{"compound": "NaSrCd2", "space_group": "Fm-3m", "method": "a learned potential, on a structure that the potential relaxed and DFT didn't", "MLIP-relaxed volume (no DFT relaxation) [Å³/atom]": 29.39, "E_f (MLIP energy and geometry, not DFT-relaxed) [eV atom⁻¹]": -0.128, "ΔE_MLIP vs. competing phases (MLIP-relaxed, not DFT-relaxed) [meV atom⁻¹]": 121}
{"compound": "Zn2Si2P2O11", "space_group": "P1", "method": "a learned potential, on a structure that the potential relaxed and DFT didn't", "MLIP-relaxed volume (no DFT relaxation) [Å³/atom]": 14.14, "E_f (MLIP energy and geometry, not DFT-relaxed) [eV atom⁻¹]": -2.617, "ΔE_MLIP vs. competing phases (MLIP-relaxed, not DFT-relaxed) [meV atom⁻¹]": 33}
{"compound": "KBi2FeO6", "space_group": "P21", "method": "a learned potential, on a structure that the potential relaxed and DFT didn't", "MLIP-relaxed volume (no DFT relaxation) [Å³/atom]": 13.08}
{"compound": "CaIrAl", "space_group": "Cmcm", "method": "a learned potential, on a structure that the potential relaxed and DFT didn't", "MLIP-relaxed volume (no DFT relaxation) [Å³/atom]": 19.78, "E_f (MLIP energy and geometry, not DFT-relaxed) [eV atom⁻¹]": -0.633, "ΔE_MLIP vs. competing phases (MLIP-relaxed, not DFT-relaxed) [meV atom⁻¹]": 31}